compound; space group; functional; result
GaCsTeSe; C2/m, No. 12; r²SCAN+rVV10; volume of the conventional unit cell (16 atoms) 591.7 Å³
ordered Zr0.5Ti0.5O2; I-4m2, No. 119; r²SCAN+D3(BJ); "unit cell volume 153.3 Å³; number of atoms in the cell 12; volume per atom 12.78 Å³"
α-PbO2-type SiO2; -; MACE-MPA-0+D3(BJ) (machine-learned potential); "cell volume 93.81 Å³; number of atoms in the cell 12"
FrRb2TaO4; I-42m; LDA; "unit cell volume (16 atoms) 353.9 Å³; volume per atom 22.12 Å³"